Computed values

Within r²SCAN+rVV10 with HSE06 band edges, a selenium antisite on the tellurium site in SnHgCu₂Te₂Se₂ in C2, no. 5 (under the most favorable growth conditions for the defect) is found to have a formation energy with Fermi level at valence band top (charge 0) of 0.10 eV.